First-principles data

With r²SCAN, we obtain for Ba2LuBiO6 in Fm-3m a me* (DOS) of 0.33 m0, a conduction band effective density of states Nc at 300 K of 4.7e+18 per cm³, an energy difference between the first and second conduction bands of 2.82 eV, a mh* of 1.2 m0, a valence band DOS mass of 11 m0 and a valence band effective density of states Nv at 300 K of 9e+20 per cm³.

With r²SCAN, we obtain for stannite Cu2ZnGeS4 in I-42m a me* (DOS) of 0.19 m0, a conduction band effective density of states Nc at 300 K of 2e+18 per cm³, an energy difference between the first and second conduction bands of 1.29 eV, a mh* of 0.78 m0, a valence band DOS mass of 1.5 m0 and a valence band effective density of states Nv at 300 K of 4.8e+19 per cm³.